Simulation summary

| crystal | symmetry | functional | result |
|---|---|---|---|
| NaAu₂As | Cmcm, #63 | DFT-r2SCAN | cell volume (16 atoms) 354.1 Å³ |
| V2Ru5Rh | I4/mmm | DFT-r2SCAN | unit cell volume (16 atoms) 215.0 Å³ |